Simulation summary

| Compound | Symmetry | Theory | Result |
|---|---|---|---|
| ZnSb2H4F16 | P-1, No. 2 | r2SCAN+rVV10 shifted to the HSE06 gap | refractive index at 589 nm (at 36° from b) 1.43; refractive index at 589 nm (at 29° from a) 1.44; refractive index at 589 nm (at 18° from c) 1.46 |
| BaP3NO11 | P21/c, No. 14 | r2SCAN shifted to the HSE06 gap | refractive index at 589 nm (at 37° from c) 1.49; refractive index at 589 nm (along b) 1.60; refractive index at 589 nm (at 13° from a) 1.64 |
| Cs5Tc2N6 | C2/c, No. 15 | r2SCAN+rVV10 shifted to the HSE06 gap | refractive index at 589 nm (along b) 2.13; refractive index at 589 nm (along a) 2.35; refractive index at 589 nm (perpendicular to the ab plane) 2.55 |
| MgFe3Cr2V(PO4)6 | P1, No. 1 | r2SCAN+U shifted to the HSE06 gap | refractive index at 589 nm (at 48° from c) 1.54; refractive index at 589 nm (at 24° from a) 1.76; refractive index at 589 nm (at 42° from b) 1.79 |
| PbTcCl6 | C2/m | r2SCAN+rVV10 shifted to the HSE06 gap | refractive index at 589 nm (nearly perpendicular to the bc plane) 2.09; refractive index at 589 nm (along b) 2.10; refractive index at 589 nm (at 3° from c) 2.40 |
| C19H18O2 | Cc, No. 9 | r2SCAN+rVV10 shifted to the HSE06 gap | refractive index at 589 nm (along b) 1.75; refractive index at 589 nm (at 8° from c) 1.80; refractive index at 589 nm (nearly perpendicular to the bc plane) 2.06 |
| RbNpTaO6 | Imma | r2SCAN shifted to the HSE06 gap | refractive index at 589 nm (along a) 2.12; refractive index at 589 nm (along b) 2.11; refractive index at 589 nm (along c) 2.09 |
| MgBe2As2 | P-3m1 | r2SCAN shifted to the HSE06 gap | refractive index at 589 nm (across c) 3.29; refractive index at 589 nm (along c) 3.38 |
| MnNbO4 | P2/c, No. 13 | r2SCAN+U shifted to the HSE06 gap | refractive index at 589 nm (along b) 2.45; refractive index at 589 nm (at 25° from a) 2.71; refractive index at 589 nm (at 24° from c) 2.97 |
| KCmW2O8 | C2/c, No. 15 | r2SCAN shifted to the HSE06 gap | refractive index at 589 nm (at 55° from c) 2.07; refractive index at 589 nm (at 14° from a) 2.10; refractive index at 589 nm (along b) 2.12 |
| Ca3BiP | R-3c, No. 167 | r2SCAN+rVV10 shifted to the HSE06 gap | refractive index at 589 nm (across c) 4.08; refractive index at 589 nm (along c) 3.83 |
| Tl2AuCl4 | P4/mmm, No. 123 | r2SCAN+rVV10 shifted to the HSE06 gap | refractive index at 589 nm (across c) 1.25; refractive index at 589 nm (along c) 1.93 |
| RbUO3Cl | P21/m | r2SCAN shifted to the HSE06 gap with spin–orbit coupling | refractive index at 589 nm (perpendicular to the ab plane) 1.82; refractive index at 589 nm (along a) 1.84; refractive index at 589 nm (along b) 1.93 |
| AgSO4 | I-4, No. 82 | r2SCAN shifted to the HSE06 gap | refractive index at 589 nm (across c) 4.62; refractive index at 589 nm (along c) 3.20 |
| Cs2LiRhI6 | P-3m1, No. 164 | r2SCAN+rVV10 shifted to the HSE06 gap | refractive index at 589 nm (across c) 2.52; refractive index at 589 nm (along c) 2.34 |
| BaSeS3 | P21/m, No. 11 | r2SCAN+rVV10 shifted to the HSE06 gap | refractive index at 589 nm (at 5° from c) 2.26; refractive index at 589 nm (nearly perpendicular to the bc plane) 2.62; refractive index at 589 nm (along b) 2.95 |